Simulation summary

| Compound | Space group | Method | Remark | Bulk over shear modulus | Longitudinal sound speed [km/s] | Transverse sound speed [km/s] | Mean sound speed [km/s] | Debye temperature [K] | Minimum lattice thermal conductivity [W/(m K)] |
|---|---|---|---|---|---|---|---|---|---|
| LaRh2B2 (lanthanum rhodium boride) | Fddd | r2SCAN | metallic, and in good metals electrons carry most of the heat | 3.42 | 5.44 | 2.49 | 2.81 | 338 | 0.95 |
| Sc10Ga3Sb3 (scandium gallium antimonide) | P-62m | r2SCAN | metallic, and in good metals electrons carry most of the heat | 1.37 | 5.70 | 3.47 | 3.83 | 407 | 0.90 |
| CeCdAsO | P4/nmm | r2SCAN | - | 1.89 | 4.04 | 2.25 | 2.51 | 274 | 0.64 |
| ZrFe2Si2 | I4/mmm | r2SCAN | metallic, and in good metals electrons carry most of the heat | 1.95 | 6.70 | 3.69 | 4.12 | 505 | 1.3 |
| Ca5CuZn4 intermetallic | P4/mmm | r2SCAN | metallic, and in good metals electrons carry most of the heat | 1.70 | 4.28 | 2.46 | 2.73 | 282 | 0.62 |
| GdPSeS3 | P2_1/m | r2SCAN+rVV10 | - | 2.49 | 3.13 | 1.60 | 1.79 | 185 | 0.42 |
| Pt3Si (platinum silicide) | P4/mbm | r2SCAN | metallic, and in good metals electrons carry most of the heat | 3.14 | 4.43 | 2.09 | 2.36 | 286 | 0.80 |
| SrCuGe | I41md | r2SCAN | metallic, and in good metals electrons carry most of the heat | 1.70 | 4.44 | 2.55 | 2.83 | 297 | 0.66 |
| Mg2MnSc3S8 (magnesium manganese scandium sulfide) | C2/m | r2SCAN | - | 2.72 | 6.29 | 3.12 | 3.51 | 377 | 0.91 |
| Ba3Zn4Sn2 intermetallic | C2/m | r2SCAN | metallic, and in good metals electrons carry most of the heat | 1.74 | 3.43 | 1.96 | 2.17 | 207 | 0.42 |
| LaCuZn2Al intermetallic | Imm2 | r2SCAN | metallic, and in good metals electrons carry most of the heat | 2.52 | 4.46 | 2.27 | 2.54 | 284 | 0.70 |
| C13H6O4S5 | Cm | r2SCAN+rVV10 | - | 2.18 | 3.38 | 1.80 | 2.02 | 256 | 0.71 |
| SrAu2In intermetallic | P6_3/mmc | r2SCAN | metallic, and in good metals electrons carry most of the heat | 2.23 | 2.77 | 1.47 | 1.64 | 168 | 0.37 |
| Sr5Mg18Si13 | P-62m | r2SCAN | metallic, and in good metals electrons carry most of the heat | 1.32 | 6.53 | 4.01 | 4.42 | 471 | 1.0 |
| Rh3AgZn4 intermetallic | P4/mmm | r2SCAN | metallic, and in good metals electrons carry most of the heat | 2.34 | 5.12 | 2.67 | 2.99 | 372 | 1.0 |
| TaNbRuPt intermetallic | Pmmm | r2SCAN | metallic, and in good metals electrons carry most of the heat | 2.67 | 5.10 | 2.55 | 2.86 | 338 | 0.90 |